Simulation summary

compound  space group  theory  magnetic moment [μB/formula unit]
B6 Gd1 Ni12  R3̄m, #166  r²SCAN  0.00